crystal & method & remark & isotropically averaged linear thermal expansion coefficient (TEC) at 300 K [10⁻⁶/K] & macroscopic Grüneisen parameter at 300 K & expt. \\
\hline
β-BeO & DFT (r2SCAN) & doubtful: two programs disagree under PBEsol & 4.517 & 0.926 & BeO (P63mc): linear thermal expansion coefficient = 9 10⁻⁶/K (average value), Grüneisen parameter = 1.19 (298 K) \\